First-principles data

| formula | space group | theory | ratio of absorption cross-section to particle volume for a small sphere suspended in water at wavelengths of 400 to 700 nm [μm²/μm³] | ratio of absorption cross-section to particle volume for a small sphere suspended in water at wavelengths of 700 to 1350 nm [μm²/μm³] |
|---|---|---|---|---|
| tetragonal TiSmGe | No. 139 | r2SCAN meta-GGA | 15 | 5.2 |
| hexagonal Al3Ni2CoHf3 | No. 189 | r2SCAN meta-GGA | 12 | 3.9 |